First-principles data

Hg2Mn2N (Cmmm)
functional: TPSS
cell volume V: 174.1 Å³
number of formula units Z: 2
volume per atom: 17.41 Å³